Computed values

According to hybrid DFT (HSE06), Ba1 H1 Mg1 P1 in P6₃mc (-3% biaxial strain in the (0001) plane, other dimensions held) has a lowest optical-branch frequency at the BZ center (negative for an imaginary mode) of 70.72 cm-1. According to DFT (r2SCAN), Pb1 Se1 Sn4 Te4 in R3m has a lowest optical-branch frequency at the BZ center (negative for an imaginary mode) of 29.52 cm-1. At the DFT (PBEsol) level, ordered Mg₀.₅Zn₀.₅O in P4̄m2 shows a lowest optical-branch frequency at the BZ center (negative for an imaginary mode) of 181.2 cm-1, a κl,avg (300 K) of 40.69 W m⁻¹ K⁻¹, a phonon thermal conductivity κph in the plane normal to c at 300 K of 44.76 W m⁻¹ K⁻¹, a lattice thermal conductivity in the c direction at 300 K of 32.54 W m⁻¹ K⁻¹ and a direction-averaged lattice contribution to the thermal conductivity at 300 K with every element isotopically pure of 44.28 W m⁻¹ K⁻¹. According to DFT (PBEsol), AsVO4 in I41/amd has a lowest optical-branch frequency at the BZ center (negative for an imaginary mode) of -227.1 cm-1. At the r2SCAN+D3(BJ) level, Hf1 Se6 Sn1 Ta1 in P3m1 shows a lowest optical-branch frequency at the BZ center (negative for an imaginary mode) of 18.04 cm-1. At the r2SCAN+rVV10 level, S4 Sn1 W1 in R3m shows a lowest optical-branch frequency at the BZ center (negative for an imaginary mode) of 22.74 cm-1. According to DFT (r2SCAN), Al1 Au2 F6 Na1 in R3̄ has a lowest optical-branch frequency at the BZ center (negative for an imaginary mode) of -38.98 cm-1, a direction-averaged optical dielectric constant of 3.038 and a direction-averaged n(0) of 1.743. At the PET-MAD-S 1.6 (machine-learned potential) level, Ge4 S1 Se4 Sn1 in R3m (+1.5% uniaxial strain along [1-100]) shows a lowest optical-branch frequency at the BZ center (negative for an imaginary mode) of 36.84 cm-1.